{"compound": "Al2Se3 (aluminium selenide)", "space_group": "Cc", "method": "HSE06 hybrid DFT", "net moment per formula unit [μB]": 0.00}
{"compound": "Pb5S4Br2", "space_group": "C2/m", "method": "r²SCAN+rVV10", "magnetic moment [μB/formula unit]": 0.00}
{"compound": "MoSn2", "space_group": "P6_222", "method": "r2SCAN meta-GGA", "net magnetic moment [μB/formula unit]": 0.00}
{"compound": "Ti3Os2Ir2Si", "space_group": "Pn-3m", "method": "r2SCAN meta-GGA", "total spin moment [μB/formula unit]": 1.0}
{"compound": "NaZnAs", "space_group": "P4/nmm", "method": "HSE06 hybrid DFT", "magnetic moment per formula unit [μB]": 0.00}
{"compound": "CrFe2ScN", "space_group": "P4/mmm", "method": "GAM", "remark": "another spin order may be lower", "magnetic moment per formula unit [μB]": 1.65}
{"compound": "NdAc3Fe2Ga2O12", "space_group": "R32", "method": "HSE06 hybrid DFT", "remark": "4f moments left out", "total moment μ_tot [μB per formula unit]": 0.00}
{"compound": "Gd3AuAl5", "space_group": "P-62m", "method": "r2SCAN meta-GGA", "remark": "the magnetic order is undecided", "net magnetic moment [μB/formula unit]": 0.00}
{"compound": "Fe3Te", "space_group": "Pmmn", "method": "r²SCAN+rVV10", "remark": "the magnetic order is undecided", "total spin moment per formula unit [μB]": 8.1}
{"compound": "GdKO2", "space_group": "R-3m", "method": "DFT (PBEsol)", "remark": "other calculations of this phase find no net moment", "total magnetic moment [μB/formula unit]": 7.0}
{"compound": "Mg5RhPb", "space_group": "P4/mmm", "method": "r2SCAN meta-GGA", "total magnetic moment [μB per formula unit]": 0.00}
{"compound": "K3Pb2NpSe6", "space_group": "C2/m", "method": "r²SCAN+rVV10", "total magnetic moment [μB/formula unit]": 0.00}
{"compound": "Gd2Pt2Zn", "space_group": "Cmmm", "method": "r2SCAN meta-GGA", "total spin moment [μB/formula unit]": 0.00}
{"compound": "TaVCdBr6", "space_group": "Cm", "method": "HSE06+D3(BJ)", "remark": "another spin order may be lower", "total magnetic moment [μB per formula unit]": 0.80}
{"compound": "Li2MoBr6", "space_group": "R-3", "method": "TM", "net moment per formula unit [μB]": 2.00}
{"compound": "SrCu9Au4", "space_group": "P-31m", "method": "r2SCAN meta-GGA", "magnetic moment per formula unit [μB]": 0.00}